DFT results

Crystal, Symmetry, Method, Result
Ti6GeN, R-3m, r2SCAN meta-GGA, volume of the conventional unit cell (hexagonal axes) 364.8 Å³; number of atoms in the cell 24
Sr2P, R-3m, HSE06+D3(BJ), "unit cell volume (hexagonal axes, 9 atoms) 357.7 Å³"
BaSnHf2O6, P4/mmm, SevenNet-0 (machine-learned potential), conventional cell volume 145.4 Å³; number of atoms in the cell 10
aluminum orthoborate, P2_1/c, r2SCANh, unit cell volume (Z = 8) 306.0 Å³
Rh5NiAl6, Cmmm, HSE12, conventional cell volume (24 atoms) 308.2 Å³; volume per atom 12.84 Å³
RhNiCu2, R-3m, GGA-PBEsol, "volume of the conventional unit cell (hexagonal axes, Z = 3) 141.7 Å³"
Ni2InSn3, Pn-3m, SevenNet-l3i5 (machine-learned potential), cell volume V 246.2 Å³; number of formula units Z 2
CuAl4, I4/m, EAM (force field), unit-cell volume 143.5 Å³; number of atoms in the cell 10; volume per atom 14.35 Å³
3R-WSe2, R3m, vdW-DF2, conventional cell volume (hexagonal axes) 211.1 Å³; number of atoms in the cell 9
TaNbMo2S8, Imm2, rev-vdW-DF2, cell volume V 444.9 Å³; number of formula units Z 2
La2Ga2ZnCd, P-3m1, GGA-PBEsol, volume of the conventional unit cell (12 atoms) 282.0 Å³; volume per atom 23.50 Å³
LaAl4, I4/mmm, r2SCAN meta-GGA, unit cell volume 211.5 Å³; number of atoms in the cell 10
3R-tantalum(IV) sulfide, -, DFT-LDA, "volume of the unit cell (hexagonal axes, 9 atoms) 163.2 Å³"
Ru2CuAl, P4mm, PET-MAD-S 1.6 (machine-learned potential), unit cell volume (Z = 1) 52.18 Å³; volume per atom 13.04 Å³
strontium stannate, Imma, r2SCAN+rVV10, unit cell volume (20 atoms) 263.0 Å³; volume per atom 13.15 Å³
Os2Si, Cmcm, r2SCAN meta-GGA, volume of the unit cell 160.6 Å³; number of formula units Z 4
hydrogen chloride, P6_3mc, GGA-PBEsol, volume of the unit cell 83.31 Å³; number of atoms in the cell 4
SnP, Pnnm, r2SCAN+rVV10, unit cell volume (Z = 4) 184.6 Å³; volume per atom 23.07 Å³
Ag4HF3, Pm-3m, GGA-PBEsol, cell volume V 110.7 Å³; number of formula units Z 1; volume per atom 13.83 Å³
Pb7Si4C3, R3m, PET-OMat-S (machine-learned potential), cell volume (hexagonal axes) 1045 Å³; number of formula units Z 3
SrAg2Te2, Fmmm, r2SCAN meta-GGA, volume of the conventional unit cell (20 atoms) 557.3 Å³; volume per atom 27.86 Å³
KRbCo2F6, Fm-3m, PET-OMat-S (machine-learned potential), unit-cell volume 572.9 Å³; number of formula units Z 4
BaGe, P212121, r2SCAN meta-GGA, cell volume (Z = 8) 521.0 Å³
Mg5InZn, P4/mmm, r2SCAN meta-GGA, unit cell volume (7 atoms) 154.8 Å³
gadolinium scandate, Pnma, GGA-PBEsol, unit cell volume 245.9 Å³; number of atoms in the cell 20
V3Re, Fm-3m, r2SCAN meta-GGA, volume of the conventional unit cell (16 atoms) 215.2 Å³
cubic cesium lead tribromide, Pm-3m, GGA-PBEsol, cell volume V (5 atoms) 203.5 Å³
γ-TiAl, P4/mmm, r2SCAN meta-GGA, volume of the unit cell (Z = 1) 32.01 Å³
Zr4BN3, R-3m, r2SCAN meta-GGA, "unit cell volume (hexagonal axes, Z = 3) 305.0 Å³"
zirconium titanate, P2_1/m, SevenNet-l3i5 (machine-learned potential), volume of the unit cell (12 atoms) 136.4 Å³
Sb2Ga2SSe5, P-3m1, r2SCAN+D3(BJ), conventional cell volume 236.9 Å³; number of formula units Z 1
Ni3Pd, I4/mmm, r2SCAN meta-GGA, unit-cell volume 93.92 Å³; number of atoms in the cell 8